First-principles data

Ba12PdPt5 [C2/m] was studied in r²SCAN+rVV10, where its g(E_F) equals 0.47 per eV per atom. intermetallic Pd2Zn2In [P4/mbm, no. 127] was studied in r2SCAN, where its g(E_F) equals 0.33 per eV per atom. the iridium aluminum silicide IrAlSi [Amm2, no. 38] was studied in r2SCAN, where its g(E_F) equals 0.26 per eV per atom. Within r2SCAN, SrAg3Ga3 [P21/m] is found to have a g(E_F) of 0.37 per eV per atom. Within r2SCAN, intermetallic Ti5Zn2Ga5 [C2/m, no. 12] is found to have a g(E_F) of 0.46 per eV per atom. Within r2SCAN, intermetallic IrZn6 [Fm-3m, no. 225] is found to have a g(E_F) of 0.30 per eV per atom. Within r2SCAN, intermetallic Nb6WPt [I4/mmm, no. 139] is found to have a g(E_F) of 0.73 per eV per atom. intermetallic MgZrPd2Zn2 [P-3m1, no. 164] was studied in r2SCAN, where its g(E_F) equals 0.65 per eV per atom.